First-principles data

UFe₃B₂ (No. 191) / r2SCAN meta-GGA / unit cell volume (Z = 1): 65.28 Å³ / volume per atom: 10.88 Å³
Nb4Ru5Co (C2/m) / PET-OMat-S (machine-learned potential) / volume of the unit cell (20 atoms): 307.6 Å³
ZrSe₃ (No. 11) / optB86b-vdW / unit cell volume (8 atoms): 190.6 Å³
YSi2 (P6/mmm) / rev-vdW-DF2 / cell volume: 57.06 Å³ / number of formula units Z: 1